Formula; Space group; Case; Method; Volume per atom [A^3/atom]
In2S2ScSe2; C2/m, no. 12; no spin; r²SCAN+rVV10; 25
B6Co20Ta3; Fm-3m, no. 225; -; r2SCAN; 10
CdHg2S2SeTeZn; Pm, no. 6; -; N12; 27
ordered In0.5Ga0.5Se; P3m1, no. 156; -; rev-vdW-DF2; 27
Ca2Ni12P7; P-6; -; r2SCAN; 12
Hf3TiGe7TcF32; Cm; -; optB88-vdW; 15
Sc2Mo; P4/nmm; -; r2SCAN; 21
BeO3Zn2; Imm2, no. 44; -; r2SCAN; 10
Ba2GaNbO6; P4/mmm, no. 123; -0.8% uniaxial strain along [100]; PBEsol; 13
S2SeTeTi2; P3m1, no. 156; -; rVV10; 22
O6TiW2; P42/mnm, no. 136; -; r²SCAN+U; 11
Au2PdPt; R3m, no. 160; -; r2SCAN; 16